DFT results

crystal; symmetry; theory; result
tetragonal Ca3Al2O6 (tricalcium aluminate); I4/mmm, No. 139; Boltzmann equation in the hybrid HSE06; "relative coherence contribution to the lattice thermal conductivity at 300 K (BTE, HSE06) 12.08 %; max-to-min anisotropy ratio of the phonon thermal conductivity at 300 K from HSE06 BTE calculations 1.84; lattice thermal conductivity along the least conductive direction at 300 K (BTE, HSE06) 4.37 W/mK; mean relative phonon linewidth at 300 K (HSE06) 2.9 %; directionally averaged HSE06 κ_L at 300 K 6.82 W/mK"
tetragonal Sr2GaTaO6 (strontium gallium tantalate); I4/m, No. 87; Boltzmann equation in the hybrid HSE06; "relative coherence contribution to the lattice thermal conductivity at 300 K (BTE, HSE06) 14.00 %; max-to-min anisotropy ratio of the phonon thermal conductivity at 300 K from HSE06 BTE calculations 1.24; lattice thermal conductivity along the least conductive direction at 300 K (BTE, HSE06) 3.75 W/mK; HSE06-BTE average phonon linewidth normalized by frequency at 300 K 3.40 %; directionally averaged HSE06 κ_L at 300 K 4.1 W/mK"
Ni-diopside (CaNiSi2O6); -; Boltzmann equation in the hybrid HSE06; "relative coherence contribution to the lattice thermal conductivity at 300 K (BTE, HSE06) 7.48 %; HSE06-BTE average phonon linewidth normalized by frequency at 300 K 1.50 %"